Computed values

BiSbSeTe$_2$, sheet, 180°-twisted bilayer, Te-on-Te stacking | MACE-MPA-0+D3(BJ) (machine-learned potential) | bilayer binding energy: 0.424 J/m^2
Bi$_2$S$_3$, sheet, parallel-stacked bilayer, S on top of Bi | PBE+D3(BJ) | bilayer binding energy: 0.312 J/m^2
ordered In$_{0.5}$Ga$_{0.5}$Se$_{0.5}$Te$_{0.5}$, sheet, two stacked monolayers, same orientation, selenium over hollow sites | PBE+D3(BJ) | bilayer binding energy: 0.302 J/m^2
ordered In$_{0.5}$Ga$_{0.5}$S$_{0.5}$Te$_{0.5}$, sheet, 2L, θ = 180°, S atop Ga | PET-OMat-S+D3(BJ) (machine-learned potential) | bilayer binding energy: 0.301 J/m^2
Sb2Te3, sheet, two layers, parallel, Te over Sb | MACE-MPA-0+D3(BJ) (machine-learned potential) | bilayer binding energy: 0.455 J/m^2
SiSSe, sheet, parallel-stacked bilayer, Se on top of S | PET-OMAD-S+D3(BJ) (machine-learned potential) | bilayer binding energy: 0.346 J/m^2
ZrSSe, sheet, 2L, θ = 180°, Se atop S | DFT-LDA | bilayer binding energy: 0.113 J/m^2
GaS, sheet, two layers, turned 180°, S over Ga | r2SCAN+D3(BJ) | bilayer binding energy: 0.262 J/m^2
BeSiCS, sheet, 2L, θ = 180°, S atop C | PBE+D3(BJ) | bilayer binding energy: 0.277 J/m^2
PtSe$_2$, sheet, two monolayers stacked with a 180° twist, selenium above deeper-lying selenium | DFT-LDA | bilayer binding energy: 0.268 J/m^2
ordered GaTe$_{0.5}$Se$_{0.5}$, sheet, bilayer, 180° twist, Te above a hollow site | DFT-LDA | bilayer binding energy: 0.163 J/m^2
GaSe, sheet, 2L, parallel orientation, Se eclipsing Se | PET-OMat-S+D3(BJ) (machine-learned potential) | bilayer binding energy: 0.191 J/m^2